First-principles data

ScAlO3 [R3c] by r²SCAN -> static k value 14.9